DFT results

When tetragonal Ni3La4Sb8 in I-42m, No. 121 is calculated with r2SCAN+rVV10, the ε_2 at 0.5 eV excluding the intraband (Drude) term is 96, the ε_2 at 0.75 eV excluding the intraband (Drude) term is 42, the ε_2 at 1 eV excluding the intraband (Drude) term is 29, the ε_2 at 1.25 eV excluding the intraband (Drude) term is 15, the ε_2 at 1.5 eV excluding the intraband (Drude) term is 12 and the ε_2 at 2 eV excluding the intraband (Drude) term is 10.